First-principles data

crystal  symmetry  method  result
monoclinic K₃WO₇P  C2/m  r2SCAN meta-GGA  total magnetic moment 0.00 μB/formula unit
CaCo2O2(PO4)2  Fddd  r²SCAN+U  magnetic moment 5.43 μB/formula unit
monoclinic indium gallium nitride InGa₅N₄  C2/m  r2SCAN meta-GGA  total spin moment 0.00 μB/formula unit
AlSnF5  Immm  r²SCAN+rVV10  M_tot per f.u. 0.00 μB